Computed values

HfMoTi2Si4 (Pm)
functional: PET-OMat-S (machine-learned potential)
lowest optical phonon at the zone centre (negative if imaginary): 138.5 cm⁻¹

VRh (Pmma)
functional: HSE06
lowest optical phonon at the zone centre (negative if imaginary): -64.30 cm⁻¹

Rh3Ir (Pm-3m), -1.5% uniaxial strain along [001]
functional: GAM
lowest optical phonon at the zone centre (negative if imaginary): 168.2 cm⁻¹

HP-bismuth(III) oxide (P31c, #159)
functional: r2SCAN
remark: doubtful
lowest optical phonon at the zone centre (negative if imaginary): 17.38 cm⁻¹

ordered YAs₀.₇₅Sb₀.₂₅ (Cmmm, #65)
functional: PET-OMat-S (machine-learned potential)
lowest optical phonon at the zone centre (negative if imaginary): 81.87 cm⁻¹

Ca4ZnTe4S (Immm)
functional: PET-MAD-S 1.6 (machine-learned potential)
lowest optical phonon at the zone centre (negative if imaginary): -132.2 cm⁻¹

NaBiS₂ (sodium bismuth sulfide) (R-3m, #166), in the unit cell of NaBiSe₂
functional: PBEsol
lowest optical phonon at the zone centre (negative if imaginary): 63.08 cm⁻¹
mean electronic relative permittivity: 8.468
long-wavelength refractive index (mean over directions): 2.910

InAl₂GaAsBi₃ (Pm, #6), P = 1 GPa
functional: r2SCAN
lowest optical phonon at the zone centre (negative if imaginary): 17.90 cm⁻¹

TaPt (P4/nmm, #129)
functional: EAM (force field)
remark: doubtful: it relaxed to a cell whose proportions differ from the given one's by over 8%
lowest optical phonon at the zone centre (negative if imaginary): 91.41 cm⁻¹

Cd₆S₅Te (Cm, #8)
functional: PET-OMat-S (machine-learned potential)
lowest optical phonon at the zone centre (negative if imaginary): 25.69 cm⁻¹

Cu₂SnS₃ (dicopper tin trisulfide) (Cc, #9)
functional: MACE-MPA-0+D3(BJ) (machine-learned potential)
lowest optical phonon at the zone centre (negative if imaginary): 54.29 cm⁻¹

Ac₂SeSBr₂ (P-4m2, #115)
functional: PBEsol
lowest optical phonon at the zone centre (negative if imaginary): 54.06 cm⁻¹
mean electronic relative permittivity: 5.215
long-wavelength refractive index (mean over directions): 2.284
birefringence (extraordinary less ordinary index): -0.112

TaVGa (Imma, #74), (100) plane strained biaxially by +1%, remaining dimensions unchanged
functional: PBEsol
lowest optical phonon at the zone centre (negative if imaginary): 102.5 cm⁻¹

Ge₈SiC (Imm2, #44), (001) plane strained biaxially by -3.6%, remaining dimensions unchanged
functional: PBEsol
lowest optical phonon at the zone centre (negative if imaginary): 47.49 cm⁻¹

YCl (R-3m)
functional: HSE06
remark: doubtful: a missing or small moment may come from starting with too little spin, or none
lowest optical phonon at the zone centre (negative if imaginary): -223.6 cm⁻¹

Cs₃Au₂I (Immm, #71), [001] axis strained by -3%, remaining dimensions unchanged
functional: r2SCAN
lowest optical phonon at the zone centre (negative if imaginary): 23.35 cm⁻¹

Cd5STe4 (I-4)
functional: Stillinger-Weber (force field)
lowest optical phonon at the zone centre (negative if imaginary): 73.66 cm⁻¹

CdGeAsSb (Cc, #9), +1% equibiaxial strain in (100)
functional: PET-OMat-S (machine-learned potential)
lowest optical phonon at the zone centre (negative if imaginary): 37.60 cm⁻¹

LaPdZnGa₂ (I-4m2, #119)
functional: HSE06
lowest optical phonon at the zone centre (negative if imaginary): 36.85 cm⁻¹

TaNi (P4/nmm, #129)
functional: HISS
lowest optical phonon at the zone centre (negative if imaginary): 151.8 cm⁻¹

β-TiCu₃, -1.5% uniaxial strain parallel to [100]
functional: PET-OMAD-S (machine-learned potential)
lowest optical phonon at the zone centre (negative if imaginary): 107.3 cm⁻¹

LiGaSiSe4 (I-4)
functional: r2SCAN
lowest optical phonon at the zone centre (negative if imaginary): 69.88 cm⁻¹
mean electronic relative permittivity: 5.434
long-wavelength refractive index (mean over directions): 2.331
birefringence (extraordinary less ordinary index): 0.047

ordered Mg₀.₅Zn₀.₅Te (I-42d, #122), -1% equibiaxial strain in (110)
functional: PET-OMAD-S (machine-learned potential)
lowest optical phonon at the zone centre (negative if imaginary): 49.31 cm⁻¹

CsK₂InCl₆ (R3, #146)
functional: HSE06
lowest optical phonon at the zone centre (negative if imaginary): 39.02 cm⁻¹